Ge2Se3S in Cm was studied in r2SCAN with spin–orbit coupling, where its intrinsic S at 900 K equals -488 μV/K.
CuPtAsS2 in Cmc21 was studied in r2SCAN with spin–orbit coupling (remark: The undoped crystal's own electrons and holes change the coefficient by 10 μV/K or more up to 10²⁰ per cm³ at 300 K, up to 10²⁰ at 600 K and up to 10²¹ at 900 K, and the second set's often at heavier doping and lower temperature too. Those values, of which some even have their sign reversed, hang on the overlap, and on giving electrons and holes the same relaxation time. r2SCAN can close a real gap. HSE06 gives these bands a gap of 0.43 eV), where its Seebeck coefficient S_c of the undoped material at 300 K equals -56 μV/K, its Seebeck coefficient S_c of the undoped material at 600 K equals -63 μV/K and its Seebeck coefficient S_c of the undoped material at 900 K equals -45 μV/K.
Within r2SCAN with spin–orbit coupling, chalcopyrite BeSnAs2 in I-42d (remark: The undoped crystal's own electrons and holes change the coefficient by 10 μV/K or more up to 10¹⁸ per cm³ at 900 K, and the second set's often at heavier doping and lower temperature too. Those values hang on the gap, and on giving electrons and holes the same relaxation time. r2SCAN usually makes a gap too narrow. HSE06 gives these bands a gap of 1.22 eV) is found to have an intrinsic S at 600 K of -41 μV/K and an intrinsic S at 900 K of -27 μV/K.
Within r2SCAN with spin–orbit coupling, Cu2CdSiSe3S in Cm (remark: The undoped crystal's own electrons and holes change the coefficient by 10 μV/K or more up to 10¹⁸ per cm³ at 900 K, and the second set's often at heavier doping and lower temperature too. Those values hang on the gap, and on giving electrons and holes the same relaxation time. r2SCAN usually makes a gap too narrow. HSE06 gives these bands a gap of 1.64 eV) is found to have an intrinsic S at 600 K of -530 μV/K and an intrinsic S at 900 K of -350 μV/K.
YAgSi in P-62m was studied in r2SCAN with spin–orbit coupling (remark: The undoped crystal's own electrons and holes change the coefficient by 10 μV/K or more up to 10²⁰ per cm³ at 300 K, up to 10²¹ at 600 K and up to 10²¹ at 900 K, and the second set's often at heavier doping and lower temperature too. Those values, of which some even have their sign reversed, hang on the overlap, and on giving electrons and holes the same relaxation time. r2SCAN can close a real gap. HSE06 gives these bands no gap), where its intrinsic a-axis thermopower at 300 K equals -6 μV/K, its intrinsic a-axis thermopower at 600 K equals 5 μV/K, its intrinsic a-axis thermopower at 900 K equals 19 μV/K, its Seebeck coefficient S_c of the undoped material at 300 K equals -26 μV/K, its Seebeck coefficient S_c of the undoped material at 600 K equals -27 μV/K and its Seebeck coefficient S_c of the undoped material at 900 K equals -21 μV/K.
Ag6SeSF2 in P1 was studied in HSE06 with spin–orbit coupling, where its intrinsic S at 900 K equals -279 μV/K.
Ta3AlC2 MAX phase was studied in HSE06 with spin–orbit coupling, where its intrinsic a-axis thermopower at 300 K equals -31 μV/K, its intrinsic a-axis thermopower at 600 K equals -28 μV/K and its intrinsic a-axis thermopower at 900 K equals -25 μV/K.
Within r2SCAN with spin–orbit coupling, Ga4BiAs3 in Amm2 (remark: The undoped crystal's own electrons and holes change the coefficient by 10 μV/K or more up to 10¹⁹ per cm³ at 300 K, up to 10²⁰ at 600 K and up to 10²⁰ at 900 K, and the second set's often at heavier doping and lower temperature too. Those values, of which some even have their sign reversed, hang on the overlap, and on giving electrons and holes the same relaxation time. r2SCAN can close a real gap. HSE06 gives these bands a gap of 0.04 eV) is found to have a Seebeck coefficient S_c of the undoped material at 300 K of 1 μV/K, a Seebeck coefficient S_c of the undoped material at 600 K of -42 μV/K and a Seebeck coefficient S_c of the undoped material at 900 K of -73 μV/K.
BiAsSe3 in R3m was studied in r2SCAN with spin–orbit coupling (remark: The undoped crystal's own electrons and holes change the coefficient by 10 μV/K or more up to 10¹⁹ per cm³ at 600 K and up to 10²⁰ at 900 K, and the second set's often at heavier doping and lower temperature too. Those values, of which some even have their sign reversed, hang on the gap, and on giving electrons and holes the same relaxation time. r2SCAN usually makes a gap too narrow. HSE06 gives these bands a gap of 0.46 eV), where its intrinsic S at 600 K equals -49 μV/K and its intrinsic S at 900 K equals -44 μV/K.
CuScTe2 in C2/m was studied in r2SCAN with spin–orbit coupling (remark: The undoped crystal's own electrons and holes change the coefficient by 10 μV/K or more up to 10¹⁸ per cm³ at 300 K, up to 10¹⁹ at 600 K and up to 10²⁰ at 900 K, and the second set's often at heavier doping and lower temperature too. Those values hang on the gap, and on giving electrons and holes the same relaxation time. r2SCAN usually makes a gap too narrow. HSE06 gives these bands a gap of 0.48 eV), where its undoped Seebeck coefficient along the third-best conducting direction at 300 K equals 65 μV/K, its undoped Seebeck coefficient along the third-best conducting direction at 600 K equals 50 μV/K and its undoped Seebeck coefficient along the third-best conducting direction at 900 K equals 159 μV/K.
BaAgScSe2S in Cmcm was studied in HSE06 with spin–orbit coupling, where its intrinsic a-axis thermopower at 900 K equals -217 μV/K and its Seebeck coefficient S_c of the undoped material at 900 K equals 360 μV/K.
K2SiP2 in Ibam was studied in r2SCAN with spin–orbit coupling, where its intrinsic S at 900 K equals -196 μV/K.